First-principles data

Ba₂Ni₃O₈ in C2/m, #12 by r2SCAN+U shifted to the HSE06 gap => calculated E_onset − Eg 0.27 eV, direct absorption edge (α = 10 μm⁻¹) 2.72 eV, α_direct at λ = 589 nm 0.00 per μm, ideal solar cell efficiency for a 0.5 μm thick absorber with direct absorption only 10.9 %
Li₂TiS₃ in C2/m, #12 by r2SCAN shifted to the HSE06 gap => calculated E_onset − Eg 0.34 eV, direct absorption edge (α = 10 μm⁻¹) 2.08 eV, α_direct at λ = 589 nm 14 per μm, ideal solar cell efficiency for a 0.5 μm thick absorber with direct absorption only 18.9 %
Na₂Y₂NpSe₆ in C2/m, #12 by r2SCAN+rVV10 shifted to the HSE06 gap => calculated E_onset − Eg 0.16 eV, direct absorption edge (α = 10 μm⁻¹) 3.00 eV, α_direct at λ = 589 nm 0.00 per μm, ideal solar cell efficiency for a 0.5 μm thick absorber with direct absorption only 9.9 %
ordered TlBr₀.₂₅Cl₀.₇₅ in Pmmm, #47 by r2SCAN shifted to the HSE06 gap with spin–orbit coupling => calculated E_onset − Eg 0.58 eV, direct absorption edge (α = 10 μm⁻¹) 3.61 eV, α_direct at λ = 589 nm 0.012 per μm, ideal solar cell efficiency for a 0.5 μm thick absorber with direct absorption only 10.7 %
Pa2TeCl8 in C2/m by r2SCAN+rVV10 shifted to the HSE06 gap => calculated E_onset − Eg 0.03 eV, direct absorption edge (α = 10 μm⁻¹) 2.12 eV, ideal solar cell efficiency for a 0.5 μm thick absorber with direct absorption only 20.5 %
K3Bi2NpTe6 in C2/m by r2SCAN+rVV10 shifted to the HSE06 gap => calculated E_onset − Eg 0.35 eV, direct absorption edge (α = 10 μm⁻¹) 2.81 eV, α_direct at λ = 589 nm 0.00 per μm, ideal solar cell efficiency for a 0.5 μm thick absorber with direct absorption only 9.4 %
SrY2TiN4 in Cmcm by r2SCAN shifted to the HSE06 gap => calculated E_onset − Eg 0.47 eV, direct absorption edge (α = 10 μm⁻¹) 3.16 eV, α_direct at λ = 589 nm 0.00 per μm, ideal solar cell efficiency for a 0.5 μm thick absorber with direct absorption only 6.0 %
Sr5La5CuNi4O20 in P1 by r2SCAN+U shifted to the HSE06 gap => calculated E_onset − Eg 0.10 eV, direct absorption edge (α = 10 μm⁻¹) 0.82 eV, ideal solar cell efficiency for a 0.5 μm thick absorber with direct absorption only 17.4 %
ordered Ge₀.₅Si₀.₅ in C2/m, #12 by r2SCAN shifted to the HSE06 gap => calculated E_onset − Eg 0.51 eV, direct absorption edge (α = 10 μm⁻¹) 2.24 eV, α_direct at λ = 589 nm 5.0 per μm, ideal solar cell efficiency for a 0.5 μm thick absorber with direct absorption only 18.8 %
Li6WP4 in P63mc by r2SCAN shifted to the HSE06 gap => calculated E_onset − Eg 0.14 eV, direct absorption edge (α = 10 μm⁻¹) 1.99 eV, α_direct at λ = 589 nm 9.5 per μm, ideal solar cell efficiency for a 0.5 μm thick absorber with direct absorption only 23.0 %
LiGaPo₂ in I-42d, #122 by r2SCAN+rVV10 shifted to the HSE06 gap => calculated E_onset − Eg 0.18 eV, direct absorption edge (α = 10 μm⁻¹) 2.19 eV, α_direct at λ = 589 nm 7.0 per μm, ideal solar cell efficiency for a 0.5 μm thick absorber with direct absorption only 28.5 %
RbLaSe₄ in P4/nbm, #125 by r2SCAN+rVV10 shifted to the HSE06 gap => calculated E_onset − Eg 0.79 eV, direct absorption edge (α = 10 μm⁻¹) 2.83 eV, α_direct at λ = 589 nm 0.00 per μm, ideal solar cell efficiency for a 0.5 μm thick absorber with direct absorption only 9.1 %
Sr₂DyMoO₆ in P2₁/c, #14 by r2SCAN+U shifted to the HSE06 gap (remark: 4f levels left out) => calculated E_onset − Eg 0.58 eV, direct absorption edge (α = 10 μm⁻¹) 1.89 eV, α_direct at λ = 589 nm 8.0 per μm, ideal solar cell efficiency for a 0.5 μm thick absorber with direct absorption only 11.3 %
KCuAu₂S₂ in C2/m, #12 by r2SCAN+rVV10 shifted to the HSE06 gap => calculated E_onset − Eg 0.60 eV, direct absorption edge (α = 10 μm⁻¹) 2.88 eV, α_direct at λ = 589 nm 0.00 per μm, ideal solar cell efficiency for a 0.5 μm thick absorber with direct absorption only 9.6 %
Zn₇Sb₂O₁₂ in C2/c, #15 by r2SCAN shifted to the HSE06 gap => calculated E_onset − Eg 0.95 eV, direct absorption edge (α = 10 μm⁻¹) 4.42 eV, α_direct at λ = 589 nm 0.00 per μm, ideal solar cell efficiency for a 0.5 μm thick absorber with direct absorption only 1.8 %
Li3Ni2OsO6 in C2/m by r2SCAN+U shifted to the HSE06 gap => calculated E_onset − Eg 0.11 eV, direct absorption edge (α = 10 μm⁻¹) 3.21 eV, α_direct at λ = 589 nm 0.00 per μm, ideal solar cell efficiency for a 0.5 μm thick absorber with direct absorption only 7.6 %
Ag₂Sn₃Se₄ in C2/m, #12 by r2SCAN+rVV10 shifted to the HSE06 gap => calculated E_onset − Eg 0.05 eV, direct absorption edge (α = 10 μm⁻¹) 1.26 eV, α_direct at λ = 589 nm 49 per μm, ideal solar cell efficiency for a 0.5 μm thick absorber with direct absorption only 14.5 %
BPSe₄ in I222, #23 by r2SCAN+rVV10 shifted to the HSE06 gap => calculated E_onset − Eg 0.77 eV, direct absorption edge (α = 10 μm⁻¹) 3.10 eV, α_direct at λ = 589 nm 0.065 per μm, ideal solar cell efficiency for a 0.5 μm thick absorber with direct absorption only 9.4 %
Mn₅Si₄O₁₄ in P-1, #2 by r2SCAN+U shifted to the HSE06 gap => calculated E_onset − Eg 0.01 eV, direct absorption edge (α = 10 μm⁻¹) 2.86 eV, α_direct at λ = 589 nm 0.00 per μm, ideal solar cell efficiency for a 0.5 μm thick absorber with direct absorption only 14.0 %
Li₂AmSiO₄ in I-42m, #121 by r2SCAN shifted to the HSE06 gap => calculated E_onset − Eg 0.67 eV, direct absorption edge (α = 10 μm⁻¹) 2.98 eV, α_direct at λ = 589 nm 0.00 per μm, ideal solar cell efficiency for a 0.5 μm thick absorber with direct absorption only 7.5 %
NiH2I2 in C2/m by r2SCAN+U+rVV10 shifted to the HSE06 gap => calculated E_onset − Eg 0.28 eV, direct absorption edge (α = 10 μm⁻¹) 2.98 eV, α_direct at λ = 589 nm 0.00 per μm, ideal solar cell efficiency for a 0.5 μm thick absorber with direct absorption only 7.7 %
Tl₂Bi₂NpS₆ in C2/m, #12 by r2SCAN+rVV10 shifted to the HSE06 gap => calculated E_onset − Eg 0.20 eV, direct absorption edge (α = 10 μm⁻¹) 3.33 eV, α_direct at λ = 589 nm 0.00 per μm, ideal solar cell efficiency for a 0.5 μm thick absorber with direct absorption only 13.3 %
C₁₆H₁₀N₂OS in P-1, #2 by r2SCAN+rVV10 shifted to the HSE06 gap => calculated E_onset − Eg 0.04 eV, direct absorption edge (α = 10 μm⁻¹) 2.63 eV, α_direct at λ = 589 nm 0.00 per μm, ideal solar cell efficiency for a 0.5 μm thick absorber with direct absorption only 10.1 %
CuCrSbO6 in P42nm by r2SCAN+U shifted to the HSE06 gap => calculated E_onset − Eg 0.13 eV, direct absorption edge (α = 10 μm⁻¹) 1.90 eV, α_direct at λ = 589 nm 13 per μm, ideal solar cell efficiency for a 0.5 μm thick absorber with direct absorption only 26.8 %
Ra₃Te₂Se in P-3m1, #164 by r2SCAN shifted to the HSE06 gap with spin–orbit coupling => calculated E_onset − Eg 0.19 eV, direct absorption edge (α = 10 μm⁻¹) 3.23 eV, α_direct at λ = 589 nm 0.00 per μm, ideal solar cell efficiency for a 0.5 μm thick absorber with direct absorption only 10.4 %
La₂Co₂O₇ in I-4, #82 by r2SCAN+U shifted to the HSE06 gap => calculated E_onset − Eg 0.15 eV, direct absorption edge (α = 10 μm⁻¹) 1.39 eV, α_direct at λ = 589 nm 33 per μm, ideal solar cell efficiency for a 0.5 μm thick absorber with direct absorption only 19.5 %
LaZn₃As₃ in R-3, #148 by r2SCAN shifted to the HSE06 gap => calculated E_onset − Eg 0.68 eV, direct absorption edge (α = 10 μm⁻¹) 2.16 eV, α_direct at λ = 589 nm 9.2 per μm, ideal solar cell efficiency for a 0.5 μm thick absorber with direct absorption only 17.2 %
BiSbTeSe₂ in R3m, #160 by r2SCAN+rVV10 shifted to the HSE06 gap => calculated E_onset − Eg 0.19 eV, direct absorption edge (α = 10 μm⁻¹) 1.37 eV, α_direct at λ = 589 nm 58 per μm, ideal solar cell efficiency for a 0.5 μm thick absorber with direct absorption only 21.6 %
Tl₂Pb₂TeO₆ in C2/m, #12 by r2SCAN shifted to the HSE06 gap => calculated E_onset − Eg 0.55 eV, direct absorption edge (α = 10 μm⁻¹) 3.36 eV, α_direct at λ = 589 nm 0.00 per μm, ideal solar cell efficiency for a 0.5 μm thick absorber with direct absorption only 3.1 %
CrVO3 in P1 by r2SCAN+U shifted to the HSE06 gap => calculated E_onset − Eg 0.00 eV, direct absorption edge (α = 10 μm⁻¹) 3.24 eV, α_direct at λ = 589 nm 0.00 per μm, ideal solar cell efficiency for a 0.5 μm thick absorber with direct absorption only 9.3 %
Bi2Cu2O2SeS in P4mm by r2SCAN shifted to the HSE06 gap with spin–orbit coupling => calculated E_onset − Eg 0.18 eV, direct absorption edge (α = 10 μm⁻¹) 1.65 eV, α_direct at λ = 589 nm 31 per μm, ideal solar cell efficiency for a 0.5 μm thick absorber with direct absorption only 24.8 %
molybdenum(V) fluoride (MoF₅) in C2/c, #15 by r2SCAN+U+rVV10 shifted to the HSE06 gap => calculated E_onset − Eg 0.15 eV, direct absorption edge (α = 10 μm⁻¹) 5.02 eV, α_direct at λ = 589 nm 1.3 per μm, ideal solar cell efficiency for a 0.5 μm thick absorber with direct absorption only 11.4 %